We ran DFT-r2SCAN on RbBeScO3 in P2_1/m and found that its conventional cell volume (12 atoms) is 168.5 Å³ and its volume per atom is 14.04 Å³.
When NaHg5 in P6/mmm is calculated with DFT-r2SCAN, the conventional cell volume (6 atoms) is 150.7 Å³.
We ran PET-MAD-S 1.6+D3(BJ) (machine-learned potential) on BaMoS4 in I4_1/a and found that its conventional cell volume (24 atoms) is 665.7 Å³.
We ran PET-OMAD-S (machine-learned potential) on Li3YAs2 in P-3m1 and found that its conventional cell volume is 102.3 Å³ and its number of formula units Z is 1.
We ran optB86b-vdW on MoRu7 in P-6m2 and found that its conventional cell volume is 110.0 Å³ and its number of atoms in the cell is 8.
We ran DFT-r2SCAN on Pd2AgSn in Fm-3m and found that its conventional cell volume is 267.4 Å³ and its number of formula units Z is 4.
We ran DFT-PBEsol on Hf2CoAu in P2_1/m and found that its conventional cell volume (Z = 2) is 139.6 Å³ and its volume per atom is 17.45 Å³.
When La2CoTiS5 in P2_1/c is calculated with r²SCAN+rVV10, the conventional cell volume (Z = 4) is 729.7 Å³.
When TaVW2 in Pmmm is calculated with DFT-PBEsol, the conventional cell volume is 61.80 Å³ and the number of atoms in the cell is 4.
We ran CHGNet 0.3.0+D3(BJ) (machine-learned potential) on GeO2 in I4_1/amd and found that its conventional cell volume (Z = 4) is 127.6 Å³ and its volume per atom is 10.64 Å³.
We ran DFT-r2SCAN on Zr4CN3 in Cmmm and found that its conventional cell volume (16 atoms) is 197.1 Å³.
When CdZnSe2 in R3m is calculated with PBE+D3(BJ), the conventional cell volume (hexagonal axes) is 304.6 Å³, the number of formula units Z is 3 and the volume per atom is 25.38 Å³.
We ran DFT-r2SCAN on Cd2MnTe3 in I-4m2 and found that its conventional cell volume is 407.0 Å³ and its number of atoms in the cell is 12.
When KCdIrCl6 in C2 is calculated with DFT-PBEsol, the conventional cell volume is 496.1 Å³ and the number of atoms in the cell is 18.
We ran r²SCAN+rVV10 on VSnS2Se2 in P-3m1 and found that its conventional cell volume (Z = 1) is 131.9 Å³.
We ran DFT-PBEsol on ordered Hf0.5Zr0.5C in R-3m and found that its conventional cell volume (hexagonal axes, 24 atoms) is 299.4 Å³.
When SnO in Fm-3m is calculated with WC, the conventional cell volume (8 atoms) is 129.4 Å³ and the volume per atom is 16.18 Å³.
We ran PET-OMat-S (machine-learned potential) on GeSc2Se2Te2 in Imm2 and found that its conventional cell volume (Z = 2) is 376.2 Å³.
We ran PET-MAD-S 1.6 (machine-learned potential) on CaZnAl in C2/m and found that its conventional cell volume (Z = 4) is 257.1 Å³ and its volume per atom is 21.42 Å³.
We ran r²SCAN+U on Mg3Mo7O24 in R3 and found that its conventional cell volume (hexagonal axes) is 1858 Å³ and its number of formula units Z is 3.
We ran DFT-PBEsol on orthorhombic PdSi and found that its conventional cell volume is 116.2 Å³ and its number of formula units Z is 4.
We ran DFT-r2SCAN on SrMg5Sn2O in Cm and found that its conventional cell volume (Z = 2) is 387.8 Å³ and its volume per atom is 21.54 Å³.
When TiPd3 in I4/mmm is calculated with DFT-PBEsol, the conventional cell volume (8 atoms) is 116.3 Å³.
We ran DFT-HSE06 on PtPdNiGa in Pmmm and found that its conventional cell volume is 55.85 Å³, its number of formula units Z is 1 and its volume per atom is 13.96 Å³.